Calculated properties

When CrMnCo<sub>2</sub> (I4/mmm) is calculated with DFT-r2SCAN, the average Bader charge of Cr is 0.50 e, the average Bader charge of Mn is 0.25 e and the average Bader charge of Co is -0.37 e.

When LaCuSn (P6<sub>3</sub>/mmc) is calculated with DFT-r2SCAN, the average Bader charge of La is 1.53 e, the average Bader charge of Cu is -0.48 e and the average Bader charge of Sn is -1.05 e.

We ran DFT-r2SCAN on Sc<sub>4</sub>MnAl<sub>3</sub> (Pmmm) and found that its average Bader charge of Sc is 1.31 e, its average Bader charge of Mn is -1.16 e and its average Bader charge of Al is -1.35 e.

When C<sub>12</sub>H<sub>14</sub>Br<sub>2</sub>CdN<sub>2</sub> (P2<sub>1</sub>/c) is calculated with r2SCAN+rVV10, the average Bader charge of N is -1.33 e, the average Bader charge of H is 0.06 e, the average Bader charge of Cd is 1.15 e, the average Bader charge of C is 0.16 e and the average Bader charge of Br is -0.63 e.

When YClF2 (Cmcm) is calculated with DFT-r2SCAN, the average Bader charge of Y is 2.37 e, the average Bader charge of Cl is -0.74 e and the average Bader charge of F is -0.81 e.

We ran DFT-r2SCAN on CaLaGa<sub>2</sub> (Fm-3m) and found that its average Bader charge of Ca is 1.31 e, its average Bader charge of La is 1.23 e and its average Bader charge of Ga is -1.27 e.

We ran r2SCAN+rVV10 on KMnPuS<sub>3</sub> (Cmcm) and found that its average Bader charge of K is 0.84 e, its average Bader charge of Mn is 1.10 e, its average Bader charge of Pu is 1.79 e and its average Bader charge of S is -1.24 e.

When TaW6Mo (P4/mmm) is calculated with DFT-r2SCAN, the average Bader charge of Ta is 0.81 e, the average Bader charge of W is -0.16 e and the average Bader charge of Mo is 0.16 e.

When vacancy-ordered double perovskite K<sub>2</sub>PdBr<sub>6</sub> is calculated with r2SCAN+rVV10, the average Bader charge of K is 0.87 e, the average Bader charge of Pd is 0.71 e and the average Bader charge of Br is -0.41 e.

When Sc<sub>2</sub>Ti<sub>4</sub>Ge<sub>3</sub>C<sub>3</sub> (C2/c) is calculated with DFT-r2SCAN, the average Bader charge of Sc is 1.62 e, the average Bader charge of Ti is 1.56 e, the average Bader charge of Ge is -1.08 e and the average Bader charge of C is -2.07 e.

We ran r2SCAN+rVV10 on RbLiHg<sub>2</sub>Br<sub>6</sub> (P1) and found that its average Bader charge of Rb is 0.86 e, its average Bader charge of Li is 0.91 e, its average Bader charge of Hg is 0.72 e and its average Bader charge of Br is -0.54 e.

We ran r2SCAN+rVV10 on C<sub>6</sub>H<sub>12</sub>O<sub>2</sub> (P-1) and found that its average Bader charge of C is 0.34 e, its average Bader charge of H is 0.03 e and its average Bader charge of O is -1.20 e.

When EuSi<sub>2</sub> (I4<sub>1</sub>/amd) is calculated with DFT-r2SCAN, the average Bader charge of Eu is 1.28 e and the average Bader charge of Si is -0.64 e.

When Na<sub>2</sub>CaNpO<sub>4</sub> (P2/m) is calculated with r2SCAN+U, the average Bader charge of Na is 0.87 e, the average Bader charge of Ca is 1.54 e, the average Bader charge of Np is 2.37 e and the average Bader charge of O is -1.41 e.

We ran DFT-r2SCAN on Li3Bi7S12 (C2/m) and found that its average Bader charge of Li is 0.91 e, its average Bader charge of Bi is 1.36 e and its average Bader charge of S is -1.02 e.

We ran r2SCAN+rVV10 on Cs<sub>2</sub>Ce<sub>2</sub>CrSe<sub>6</sub> (C2/m) and found that its average Bader charge of Cs is 0.80 e, its average Bader charge of Ce is 1.84 e, its average Bader charge of Cr is 1.30 e and its average Bader charge of Se is -1.10 e.

When Pb<sub>2</sub>TcF<sub>8</sub> (C2/m) is calculated with DFT-r2SCAN, the average Bader charge of Pb is 1.66 e, the average Bader charge of Tc is 2.43 e and the average Bader charge of F is -0.72 e.

We ran r2SCAN+U on Cs<sub>2</sub>NiPuO<sub>6</sub> (P-3m1) and found that its average Bader charge of Cs is 0.90 e, its average Bader charge of Ni is 1.32 e, its average Bader charge of Pu is 2.68 e and its average Bader charge of O is -0.97 e.

We ran r2SCAN+rVV10 on Ba<sub>2</sub>Au<sub>3</sub>InSb<sub>4</sub> (P-4m2) and found that its average Bader charge of Ba is 1.35 e, its average Bader charge of Au is -0.76 e, its average Bader charge of In is 0.24 e and its average Bader charge of Sb is -0.17 e.

We ran DFT-r2SCAN on CdTi(PO<sub>4</sub>)<sub>2</sub> (C2/m) and found that its average Bader charge of Cd is 1.46 e, its average Bader charge of Ti is 2.45 e, its average Bader charge of P is 3.89 e and its average Bader charge of O is -1.46 e.

When C9H11N3O2S (P-1) is calculated with r2SCAN+rVV10, the average Bader charge of C is 0.32 e, the average Bader charge of H is 0.24 e, the average Bader charge of O is -1.20 e, the average Bader charge of N is -1.00 e and the average Bader charge of S is -0.13 e.

When Ag<sub>2</sub>HfF<sub>6</sub> (P-62m) is calculated with DFT-r2SCAN, the average Bader charge of Ag is 0.82 e, the average Bader charge of Hf is 2.90 e and the average Bader charge of F is -0.76 e.

When Yb<sub>3</sub>Ge<sub>8</sub> (P-1) is calculated with DFT-r2SCAN, the average Bader charge of Yb is 1.40 e and the average Bader charge of Ge is -0.53 e.

When Sr<sub>2</sub>CoRh<sub>2</sub> (Immm) is calculated with DFT-r2SCAN, the average Bader charge of Sr is 1.26 e, the average Bader charge of Co is -0.16 e and the average Bader charge of Rh is -1.18 e.